DFT results

Within PBE0, the complex formed by magnesium on the hafnium site and niobium on the hafnium site (Mg(Hf)–Nb(Hf)) in monoclinic hafnium(IV) oxide (P2_1/c) is found to have a binding energy of the complex for Mg(Hf) (q = -2) + Nb(Hf) (q = +1) → (Mg(Hf)–Nb(Hf)) (q = -1) (positive means attraction) of 0.65 eV, a binding energy of the complex for Mg(Hf) (q = -2) + Nb(Hf) (q = 0) → (Mg(Hf)–Nb(Hf)) (q = -2) (positive means attraction) of 0.12 eV and a binding energy of the complex for Mg(Hf) (q = -2) + Nb(Hf) (q = -1) → (Mg(Hf)–Nb(Hf)) (q = -3) (positive means attraction) of -0.39 eV.